First-principles data

Task: estimate the hybrid DFT (HSE06) result for rhombohedral Pb3ZnSe2Te2 in No. 166.
Answer: unit cell volume (hexagonal axes, 24 atoms) 694.7 Å³ and volume per atom 28.95 Å³

Q: What does PBEsol+D3(BJ) give for cubic copper(II) chloride (CuCl2) in No. 225?
A: The volume of the unit cell (Z = 4) is 214.1 Å³.

Task: estimate the TPSS result for MoCoAl10 in R-3.
Answer: unit cell volume (hexagonal axes) 535.3 Å³ and number of atoms in the cell 36

Task: estimate the DFT (r2SCAN) result for monoclinic scandium borate (ScBO3) in No. 15.
Answer: conventional cell volume (Z = 12) 568.8 Å³

Task: estimate the DFT (PBE) result for NbMnN in I-4m2.
Answer: unit-cell volume 148.5 Å³ and number of atoms in the cell 12

Q: What does r2SCAN+U+rVV10 give for orthorhombic Na2MnBr2Cl2 in No. 65?
A: The cell volume V is 351.1 Å³, the number of atoms in the cell is 14 and the volume per atom is 25.08 Å³.

Q: What does r2SCAN+U give for Cs3CrF6 in C2/m?
A: The unit cell volume is 416.4 Å³ and the number of formula units Z is 2.

Q: What does DFT (PBE) give for trigonal sulfur (S) in No. 152 (remark: doubtful: it relaxed to a cell whose proportions differ from the given one's by over 8%)?
A: The cell volume (3 atoms) is 98.55 Å³ and the volume per atom is 32.85 Å³.

Task: estimate the DFT (r2SCAN) result for wolframite indium tantalate.
Answer: cell volume 145.9 Å³ and number of formula units Z 2

Task: estimate the DFT (PBEsol) result for monoclinic HgMnSSe in No. 8.
Answer: unit cell volume 194.9 Å³ and number of formula units Z 2

Task: estimate the EAM (force field) result for rhombohedral NiCu4Al2 in No. 166 (remark: doubtful: it relaxed to a cell whose proportions differ from the given one's by over 8%).
Answer: cell volume V (hexagonal axes) 275.1 Å³, number of formula units Z 3 and volume per atom 13.10 Å³

Q: What does PET-MAD-S 1.6+D3(BJ) (machine-learned potential) give for orthorhombic K2AuP in No. 63?
A: The unit cell volume (Z = 4) is 429.8 Å³.